First-principles data

## C1 Sc1 Te1 Y1 in P-3m1
r2SCAN results
number of electrons in occupied 4d states per Y atom: 1.9
number of electrons in occupied 3d states per Sc atom: 1.7
number of electrons in occupied 2p states per C atom: 3.5
occupied C 2p band center relative to the Fermi level: -1.81 eV
number of electrons in occupied 5s states per Te atom: 1.7
occupied Te 5s band center relative to the Fermi level: -11.61 eV

## Mg2BiSbO6 in R-3
r2SCAN results
hole effective mass (harmonic mean over directions): 2.254 m_e
median photon energy of the optical transitions: 7.251 eV